Calculated properties

Crystal & Space group & Functional & Remark & E$_{form}$ [eV per atom] \\
\hline
ordered GeTe$_{0.75}$Se$_{0.25}$ & R$\bar{3}$m & r2SCAN+rVV10 & doubtful: it includes the strain energy of another functional's geometry & -0.1 \\